DFT results

Within EAM (force field), Fe3PtPd4 (No. 123) is found to have a volume of the unit cell (Z = 1) of 108.5 Å³.

Within r²SCAN, ordered BaZr0.75Ti0.25O3 (No. 123) is found to have a conventional cell volume of 287.4 Å³ and a number of atoms in the cell of 20.

Within r²SCAN, Sr2Pt4ZnSn3 (P-4m2) is found to have a volume of the unit cell of 224.6 Å³, a number of formula units Z of 1 and a volume per atom of 22.46 Å³.

Within GGA-PBEsol, ordered LiMnP0.5As0.5 (No. 99) is found to have a conventional cell volume of 89.75 Å³ and a number of atoms in the cell of 6.

Within GGA-PBEsol, Ga5P2As2Sb (No. 119) is found to have a cell volume of 453.5 Å³ and a number of formula units Z of 2.

Within r²SCAN+rVV10, Mo2PdTe3Se3 (No. 146) is found to have a unit cell volume (hexagonal axes, Z = 3) of 664.9 Å³.

NiPdGa (No. 8) was studied in r²SCAN, where its cell volume V (12 atoms) equals 157.2 Å³.

Within r²SCAN, HfMnFe4 (No. 216) is found to have a volume of the unit cell (Z = 4) of 320.2 Å³.

cubic ReO3 (No. 221) was studied in GGA-PBEsol, where its unit cell volume (Z = 1) equals 53.45 Å³ and its volume per atom equals 13.36 Å³.

SnAsTe3 (No. 11) was studied in r²SCAN+rVV10, where its unit-cell volume equals 311.8 Å³ and its number of formula units Z equals 2.

SnWO3F2 (No. 1) was studied in r²SCAN, where its cell volume V equals 111.6 Å³ and its number of formula units Z equals 1.

TiGeO3 (No. 148) was studied in r²SCAN, where its conventional cell volume (hexagonal axes, 30 atoms) equals 435.3 Å³.